Cs₂Mn(AsO₄)(CO₃) (P2₁/m, #11) by r2SCAN+U shifted to the HSE06 gap => refractive index at 589 nm (along b) 1.60, refractive index at 589 nm (nearly perpendicular to the bc plane) 1.72, refractive index at 589 nm (at 9° from c) 1.78
CaNiF₄ (C2/c, #15) by r2SCAN+U => energy above hull 63 meV/atom, density 3.48 g/cm³
SrAu2Sb2 (P21/m) by r2SCAN+rVV10 => wavelength (dip in reflectance) 630 nm, reflectance (dip in reflectance) 46 %
ordered Ga₀.₅Al₀.₅N (R3m, #160), at 4 GPa by PBEsol on HSE06 bands with spin–orbit coupling => electron mobility at 300 K (mean over directions) 1320 cm²/(V s), electron mobility at 300 K (in the basal plane) 1305 cm²/(V s), electron mobility at 300 K (along c) 1351 cm²/(V s), hole mobility at 300 K (mean over directions) 66.58 cm²/(V s), hole mobility at 300 K (in the basal plane) 91.18 cm²/(V s), hole mobility at 300 K (along c) 17.37 cm²/(V s); vs measured: Ga0.5Al0.5N (alloy, P63mc): electron mobility 74 cm²/(V s) (film, 4.4e+18 carriers per cm³, n-type, Si-In co-doped); Ga0.5Al0.5N (alloy, wurtzite, P63mc): hole mobility 2.7 cm²/(V s) (film, 2.2e+17 carriers per cm³, p-type, Mg-doped, on AlN/sapphire template)
PdAg₂Au₄ (Cmmm, #65) by r2SCAN => absorption of a small sphere in water (400 to 700 nm) 28 μm²/μm³, absorption of a small sphere in water (700 to 1350 nm) 3.4 μm²/μm³
Ti₃Ni₄As₄ (P4̄3m, #215), double counting: fixed, bands: r2scan, kelvin: 600 by r2SCAN+DMFT at 600 K with a fixed double counting => magnetic ions' share of the states at the poorer edge of the gap by DMFT, taken as 0 if there is no gap or a wide band sets it 0.00 %
MnAl₂Si (P6₃/mmc, #194), (0001) facet by r2SCAN => work function 3.7 eV
Ir(001) on PbWO₄(001) by r2SCAN+rVV10 with HSE06 band edges => electron barrier 1.88 eV
LaPt₂GaSi (P4/nmm, #129) by r2SCAN (remark: metallic, and in good metals electrons carry most of the heat) => bulk over shear modulus 3.49, longitudinal sound speed 4.21 km/s, transverse sound speed 1.92 km/s, mean sound speed 2.16 km/s, Debye temperature 242 K, minimum lattice thermal conductivity 0.63 W/(m K)
Sc₄Pt₂AgZn (R3̄m, #166) by r2SCAN => states at Fermi level with spin-orbit coupling 0.59 per eV per atom
La₄Cu₂O₉ (Pbcn, #60) by r2SCAN+U => formation energy -2.8 eV per atom
ordered Bi₂Se₁.₅S₁.₅ (Pmc2₁, #26), Mn_Bi, site 2b at 0.5 0.42 0.97 by r2SCAN+rVV10 with HSE06 band edges => unpaired electrons (charge +3) 3